Calculated properties

formula; symmetry; system; functional; remark; result
AlH6LiTl2; Fm-3m; -; LDA; -; "reciprocal of the direction-averaged inverse hole effective mass 0.362 m_0; GH 20.39 GPa; isotropic Young's modulus in the Voigt–Reuss–Hill (VRH) scheme 52.87 GPa; elastic stiffness c11 61.12 GPa; elastic stiffness c12 34.32 GPa"
Ca2F6Hg; Immm; -; r2SCAN; doubtful; reciprocal of the direction-averaged inverse hole effective mass 3.182 m_0
KNa3C4N4; Pm; -; LDA; doubtful; reciprocal of the direction-averaged inverse hole effective mass 8.117 m_0
MgInNO; Pmc21; -; PBEsol; doubtful; reciprocal of the direction-averaged inverse hole effective mass 1.521 m_0
AsHSr; R3m; ε_biax = -0.75% in the (0001) plane; PBEsol; -; "reciprocal of the direction-averaged inverse hole effective mass 0.229 m_0; median optical excitation energy 3.597 eV; energy difference ΔE with respect to the unstrained lattice 0.608 meV per atom; average in-plane stress (tensile positive) -0.571 GPa"
BiCu2LaO2Se2; P4mm; -; r²SCAN+D3(BJ); -; reciprocal of the direction-averaged inverse hole effective mass 1.068 m_0
Au2GeSe3; Cmc21; ε_biax = +1.5% in the (100) plane; rev-vdW-DF2; -; "reciprocal of the direction-averaged inverse hole effective mass 1.010 m_0; energy difference ΔE with respect to the unstrained lattice 1.355 meV per atom; average in-plane stress (tensile positive) 0.610 GPa"
MgS6Zn5; C222; uniaxially strained by -3% along [001], zero transverse strain; PBEsol; -; "reciprocal of the direction-averaged inverse hole effective mass 0.437 m_0; median optical excitation energy 6.300 eV; energy difference ΔE with respect to the unstrained lattice 5.988 meV per atom; uniaxial stress (+ tensile, − compressive) -3.070 GPa"